Simulation summary

According to r2SCAN+rVV10, SiB:H glass (21 at.% Si, 57 at.% B and 22 at.% H, 2.141 g/cc) (remark: a learned potential made the glass) has a Young's modulus of 154.205 GPa, a mean coordination of 5.488, a mean bond length of 1.892 Å, a formation energy of 0.148 eV/atom and a pressure of 2.364 GPa.
According to r2SCAN, tetragonal lead tellurite has a bulk modulus of 29 GPa.
According to r2SCAN, monoclinic SrGeP$_2$O$_8$ [C2/c] has a quadrupole coupling size (Ge) of 18.4 MHz, a highest NQR line (Ge) of 3.02 MHz, a field gradient Vzz (P) of -2.88 ×10²¹ V/m² and a field gradient's asymmetry (P) of 0.05.
At the r2SCAN+rVV10 level, tetragonal Bi$_4$RhNiLa$_2$ [P$\bar{4}$m2] shows a plasma frequency of 4.10 eV, a rms Fermi velocity of 5.07 ×10⁵ m/s, a resistivity times mean free path of 16.3 ×10⁻¹⁶ Ω m², a lowest plasma frequency of 2.26 eV, a highest plasma frequency of 4.76 eV and a resistivity times mean free path along best axis of 12.5 ×10⁻¹⁶ Ω m².
According to r2SCAN, CaLaNi2 [Amm2] has an interband ε2 (3 eV) of 13 and an interband ε2 (5 eV) of 3.9.
According to MACE-MPA-0+D3(BJ) (machine-learned potential), an ultrathin sheet of tetragonal Y$_2$O$_2$BrI [P4mm] (thickness of 2 layers) has a cleavage energy of 0.32 J/m2.
At the r2SCAN+rVV10 level, tetragonal Zr$_2$CsF$_9$ [I$\bar{4}$2m] shows a bulk modulus of 20 GPa.
According to HSE06, BaZrTe3 [Pnma] has a calculated least direct gap of 0.29 eV and a calculated band gap with spin-orbit coupling of 0.16 eV.
At the r2SCAN level, V9GaGeSi [Pmm2] shows a magnetic moment of 0.24 μB/atom.
At the GW (G0W0@r2SCAN) level, CdIn4P4Se [R3m] (+2.4% shear strain between [1-100] and [11-20]) shows a calculated smallest direct gap of 1.150 eV.
At the r2SCAN level, Ti3Cu4 [I4/mmm] shows a percent change of axes for 1 percent of volume (a) of 0.34 and a percent change of axes for 1 percent of volume (c) of 0.33.
At the r2SCAN level, hexagonal Hf$_2$PTe [P6$_3$/mmc] shows a field gradient Vzz (Te) of 6.48 ×10²¹ V/m² and a field gradient's asymmetry (Te) of 0.00.
According to r2SCAN, orthorhombic NbHfB$_2$ [Amm2] has a shear modulus of 187 GPa, a Young's modulus of 442 GPa, a Poisson ratio of 0.18, a density of 10 g/cm³, a hydrostatic bulk modulus of 232 GPa and a universal anisotropy index of 0.16.
At the r2SCAN level, orthorhombic Pd$_4$Ba$_3$As$_4$ [Pmmm] shows an electrons per atom (filled shells, Ba 5p) of 6.0, a band centre from the Fermi level (filled shells, Ba 5p) of -13.30 eV, an electrons per atom (filled shells, Pd 4d) of 9.4, a band centre from the Fermi level (filled shells, Pd 4d) of -2.80 eV, an electrons per atom (filled shells, As 4s) of 1.7 and a band centre from the Fermi level (filled shells, As 4s) of -10.92 eV.
According to r2SCAN, amorphous Ti69Al25B6 (remark: a learned potential made the glass; some cells are partly ordered) has a density of 4.13 g/cm³.
According to r2SCAN with HSE06 band edges, the beryllium vacancy (V$_{\mathrm{Be}}$) in tetragonal BeHgSe$_2$ [I$\bar{4}$2d] (in the growth limit that most favours this defect) has a formation energy with Fermi level in mid gap of 0.80 eV.